Simulation summary

According to r2SCAN+rVV10, Cu3O4 (space group Pm-3n) has a cell volume of 142.7 Å³ and a number of formula units Z of 2.
According to rVV10, AlBNSb (space group P3m1) has a cell volume of 128.3 Å³ and a number of formula units Z of 2.
At the AM05 level, NaAgCdSe2 (space group P3m1) shows a cell volume of 117.2 Å³ and a number of formula units Z of 1.
At the WC level, Li2PbNb2O7 (space group I4/mmm) shows a cell volume of 285.1 Å³ and a number of formula units Z of 2.
At the rigid-ion Morse (force field) level, SnSi2O6 (space group C2) shows a cell volume (18 atoms) of 266.9 Å³.
According to r2SCAN+rVV10, WSbO5 (space group P21/c) has a cell volume of 695.0 Å³ and a number of formula units Z of 8.
At the WC level, MgRuCuZn (space group Pmmm) shows a cell volume (Z = 1) of 54.55 Å³.
According to DFT (PBEsol), CaSrAu4 (space group C2/m) has a cell volume (12 atoms) of 277.8 Å³.
At the r2SCAN meta-GGA level, Rh2O3(II)-type ferric oxide shows a cell volume of 200.4 Å³ and a number of formula units Z of 4.
At the HSE12s level, PbSi3CGe3 (space group Amm2) shows a cell volume (16 atoms) of 303.8 Å³.
At the DFT-LDA level, SrH4O2Cl2 (space group C2/m) shows a cell volume of 273.7 Å³, a number of formula units Z of 2 and a volume per atom of 15.21 Å³.
At the r2SCAN meta-GGA level, Y3ScIr8 (space group R3m) shows a cell volume (hexagonal axes) of 631.8 Å³ and a number of formula units Z of 3.
At the DFT (PBEsol) level, CdMgSSe (space group R3m) shows a cell volume (hexagonal axes) of 607.4 Å³, a number of formula units Z of 6 and a volume per atom of 25.31 Å³.
At the mBEEF level, D022 NbAl3 (space group I4/mmm) shows a cell volume (8 atoms) of 124.5 Å³.
According to HSE06 hybrid DFT, Ba3Mo2O9 (space group R-3m) has a cell volume (hexagonal axes, 42 atoms) of 590.6 Å³ and a volume per atom of 14.06 Å³.
At the r2SCAN meta-GGA level, cubic lead hafnate shows a cell volume of 70.55 Å³ and a number of formula units Z of 1.
According to r2SCAN meta-GGA, CV2 (space group P-3m1) has a cell volume (3 atoms) of 32.27 Å³.
At the HSE06+D3 level, Si2ON2 (space group Cmc21) shows a cell volume of 232.2 Å³ and a number of formula units Z of 4.
According to r2SCAN+rVV10, CrHf3S8 (space group R-3m) has a cell volume (hexagonal axes) of 776.5 Å³ and a number of formula units Z of 3.
At the HSE06+D3(BJ) level, V2Se (space group P4/nmm) shows a cell volume (6 atoms) of 84.90 Å³.
At the r2SCAN meta-GGA level, YZrNi2 (space group Pmn21) shows a cell volume (Z = 2) of 145.5 Å³.
According to HSEsol, ScNbO4 (scandium niobate) (space group Cmc21) has a cell volume (24 atoms) of 295.7 Å³ and a volume per atom of 12.32 Å³.
At the DFT (PBE) level, Cd2Hg2TeSSe2 (space group Pm) shows a cell volume of 249.6 Å³ and a number of formula units Z of 1.
At the r2SCAN meta-GGA level, IrGeP (space group Pmn21) shows a cell volume (Z = 2) of 95.63 Å³.